SrPbTi2O6 (space group Pmm2, no. 25) / r²SCAN / unit cell volume (10 atoms) 123.7 Å³
Ca12MgZn5 (space group Immm, no. 71) / r²SCAN / unit-cell volume 1153 Å³ / number of atoms in the cell 36 / volume per atom 32.04 Å³
lanthana (La2O3) (space group Cmc2_1, no. 36) / r²SCAN / unit cell volume (80 atoms) 1330 Å³
uranyl bromide (UO2Br2) (space group Pnma, no. 62) / r²SCAN / unit-cell volume 472.0 Å³ / number of atoms in the cell 20
HfPtPdZn (space group I-4m2, no. 119) / AM05 / conventional cell volume (Z = 2) 123.6 Å³
MgCd5S3Te3 (space group P3m1) / GGA-PBEsol / conventional cell volume 349.3 Å³ / number of formula units Z 1 / volume per atom 29.11 Å³
LiCaSi (space group P-6m2, no. 187) / r²SCAN+rVV10 / unit cell volume 62.40 Å³ / number of atoms in the cell 3
Ni4Zn3Si3 (space group Pm, no. 6) / LDA / cell volume V (Z = 1) 121.9 Å³
Y3Pd3Zn2Cd (space group Amm2, no. 38) / GGA-PBEsol / cell volume V 352.5 Å³ / number of atoms in the cell 18 / volume per atom 19.59 Å³
ReSCl (space group C2/m) / GGA-PBE / unit cell volume 1115 Å³ / number of atoms in the cell 36
BaGa2As2O7 (space group R32, no. 155) / r²SCAN / cell volume V (hexagonal axes) 622.4 Å³ / number of formula units Z 3
CdBi4Sb4Se (space group R3m, no. 160) / r²SCAN / unit cell volume (hexagonal axes) 1242 Å³ / number of atoms in the cell 30 / volume per atom 41.39 Å³
TaNi3Al2 (space group P4/mmm) / N12 / unit-cell volume (6 atoms) 74.03 Å³
Ba2HgS3 (space group Pnma, no. 62) / HSE / cell volume (Z = 4) 685.5 Å³
Ni3S2 (space group Cmcm) / MACE-MPA-0 (machine-learned potential) / unit cell volume 244.8 Å³ / number of formula units Z 4
TiTaGe2Si2 (space group F222, no. 22) / TPSS / unit-cell volume (Z = 4) 355.3 Å³
La6N4SO (space group C2/m, no. 12) / MACE-MPA-0 (machine-learned potential) / cell volume V 466.2 Å³ / number of formula units Z 2
LaLuIn2O6 (space group I-42m, no. 121) / GGA-PBEsol / volume of the conventional unit cell (20 atoms) 266.0 Å³
WAl5 (space group R32) / EAM (force field) (remark: doubtful: it relaxed to a cell whose proportions differ from the given one's by over 8%) / unit-cell volume (hexagonal axes, Z = 3) 306.6 Å³ / volume per atom 17.03 Å³
Bi2Ge6O15 (space group P6_3/m, no. 176) / r²SCAN / unit cell volume (46 atoms) 704.7 Å³
Cs2SN2 (space group R-3m, no. 166) / LDA / cell volume V (hexagonal axes, 15 atoms) 383.9 Å³
Ru6ZnSi (space group P4/mmm, no. 123) / GGA-PBEsol / volume of the unit cell 105.4 Å³ / number of formula units Z 1
Heusler Ni2ZrAl / GGA-PBE / unit cell volume (Z = 4) 230.2 Å³
KLa2NbO6 (space group C2/m) / GGA-PBEsol / volume of the conventional unit cell 617.7 Å³ / number of formula units Z 4
GdRh2B2C (space group I4/mmm, no. 139) / r²SCAN / unit cell volume 148.3 Å³ / number of formula units Z 2
CaAl6 (space group P4_2/mnm, no. 136) / GGA-PBEsol / unit cell volume 269.4 Å³ / number of formula units Z 2
SnGeO4 (space group P-421m) / BLYP / volume of the unit cell 138.3 Å³ / number of formula units Z 2
Ti4C3Si MAX phase / GGA-PBEsol / unit cell volume 180.7 Å³ / number of atoms in the cell 16
Cs2Mg2RhSb3O12 (space group P-4, no. 81) / r²SCAN / volume of the conventional unit cell (Z = 2) 640.4 Å³
In4Ga2ScAlO12 (space group P1) / r²SCAN / unit cell volume (Z = 1) 242.4 Å³
Ag16Mg7SbO32 (space group I-4, no. 82) / r²SCAN / conventional cell volume 1290 Å³ / number of formula units Z 2 / volume per atom 11.52 Å³
Ge3Te4 (space group R-3m) / r²SCAN / unit cell volume (hexagonal axes) 589.5 Å³ / number of formula units Z 3